First-principles data

r2SCAN gives the La-Ru-Zn compound La2RuZn16 (R3m, #160) a resistivity × MFP, worst axis of 25.1 ×10⁻¹⁶ Ω m².